At the r2SCAN level, KLiH2Se2 (space group P-4m2) shows a unit-cell volume of 140.5 Å³, a number of formula units Z of 1 and a volume per atom of 23.42 Å³.
At the SCAN level, YbPd2 (space group Fd-3m) shows a unit-cell volume (24 atoms) of 422.8 Å³.
According to r²SCAN+rVV10, GeSb4Se7 (space group P-3m1) has a unit-cell volume of 315.3 Å³ and a number of formula units Z of 1.
At the LDA level, Cs2AlH5 (space group P4/mmm) shows a unit-cell volume (8 atoms) of 141.9 Å³.
According to SevenNet-0 (machine-learned potential), Sc3InGaN5 (space group R3m) has a unit-cell volume (hexagonal axes) of 340.9 Å³ and a number of formula units Z of 3.
According to SevenNet-0 (machine-learned potential), K2VMnF6 (space group Fm-3m) has a unit-cell volume of 607.5 Å³ and a number of formula units Z of 4.
At the r2SCAN level, Se (space group Pm-3m) shows a unit-cell volume (1 atom) of 22.29 Å³ and a volume per atom of 22.29 Å³.
According to r2SCAN, GaAl4As4Sb (space group Imm2) has a unit-cell volume of 480.8 Å³ and a number of formula units Z of 2.
At the r²SCAN+D3(BJ) level, ZrTaI6 (space group P-31m) (remark: doubtful: the cells may be in different spin or electronic states, so their differences needn't come from the stated change) shows a unit-cell volume of 289.4 Å³ and a number of formula units Z of 1.
At the r2SCAN level, SrYPd2Bi3 (space group Pmm2) shows a unit-cell volume (Z = 10) of 1912 Å³ and a volume per atom of 27.32 Å³.
At the r²SCAN+rVV10 level, Al3RhO6 (space group P21/c) shows a unit-cell volume of 395.2 Å³, a number of atoms in the cell of 40 and a volume per atom of 9.880 Å³.
According to PBEsol, Zr2Al (space group Cmcm) has a unit-cell volume (Z = 4) of 240.1 Å³.
At the r²SCANh level, BeHg4STe4 (space group Imm2) shows a unit-cell volume (Z = 2) of 605.0 Å³ and a volume per atom of 30.25 Å³.
At the r²SCAN0+SOC level, NaZrAsO5 (space group C2/c) shows a unit-cell volume (Z = 4) of 429.1 Å³ and a volume per atom of 13.41 Å³.
At the PET-MAD-S 1.6 (machine-learned potential) level, Sc2AgCu2 (space group I4/mmm) shows a unit-cell volume (10 atoms) of 169.3 Å³.
According to r2SCAN, Cd5HgS5Te (space group P3m1) has a unit-cell volume of 323.4 Å³ and a number of formula units Z of 1.